| Compound | Space group | Functional | Remark | DFT-r2SCAN reaction barrier for H2O dissociation from the adsorbed molecular precursor [eV] | H2O dissociation barrier starting from the gas-phase molecule at the r2SCAN level [eV] | Dissociative chemisorption energy of H2O with fragments on neighbouring sites at the r²SCAN level [eV] | H2O dissociation TS energy (r2SCAN) [eV] |
|---|---|---|---|---|---|---|---|
| (20-1)-oriented monoclinic V5S8 surface | C2/m | r2SCAN | on (20−1), O next to V, H to S | 1.13 | 0.40 | -0.04 | 0.4 |